Within HSE06 hybrid DFT, Sc8BiSb3S4 (Fmm2) is found to have a conventional cell volume (64 atoms) of 1401 Å³.

Ba₄CoNi₃Ga₈ (Cm) was studied in DFT (PBEsol), where its unit cell volume equals 674.5 Å³ and its number of atoms in the cell equals 32.

LiEuBi (Pnma) was studied in r2SCAN meta-GGA, where its cell volume equals 332.0 Å³ and its number of atoms in the cell equals 12.

Y₁₂Co₆Te (Im-3) was studied in r2SCAN meta-GGA, where its volume of the unit cell (Z = 2) equals 928.0 Å³.

Within SevenNet-0 (machine-learned potential), Ca₃MgSe₄ (Pm-3m) is found to have a cell volume (Z = 1) of 201.1 Å³.

BaCr₂Sb₂S (P4/mmm) was studied in DFT (PBEsol), where its unit cell volume (6 atoms) equals 140.3 Å³.

pyrite-type ZnS₂ was studied in revPBE, where its cell volume (12 atoms) equals 222.2 Å³.

Y₃Te₂Se₂ (C2/m) was studied in PET-OMat-S (machine-learned potential), where its cell volume V (Z = 2) equals 416.7 Å³ and its volume per atom equals 29.76 Å³.

Within MS-PBEl, BaCu₄P₂ (Cmmm) is found to have a conventional cell volume (14 atoms) of 242.6 Å³ and a volume per atom of 17.33 Å³.

FeCo₅Mg₂ (I4/mmm) was studied in MACE-MPA-0 (machine-learned potential), where its conventional cell volume equals 202.2 Å³, its number of atoms in the cell equals 16 and its volume per atom equals 12.63 Å³.

Within vdW-DF2, ScPd₂Ga (Fm-3m) is found to have a conventional cell volume (16 atoms) of 286.4 Å³.

Within PET-OMat-S (machine-learned potential), rutile CrO₂ is found to have a unit cell volume of 59.92 Å³ and a number of formula units Z of 2.

Within r2SCAN+rVV10, SrSnSe2 (Pmc21) is found to have a unit-cell volume (Z = 2) of 222.5 Å³.

rock-salt HfC (Fm-3m) was studied in PET-MAD-S 1.6 (machine-learned potential), where its volume of the unit cell equals 100.0 Å³ and its number of atoms in the cell equals 8.

Li₄Cu₃S₄ (P3m1) was studied in r2SCAN meta-GGA, where its unit cell volume equals 182.2 Å³ and its number of atoms in the cell equals 11.

Within r2SCAN meta-GGA, Y5Ru2O12 (C2/m) is found to have a unit cell volume of 497.4 Å³, a number of atoms in the cell of 38 and a volume per atom of 13.09 Å³.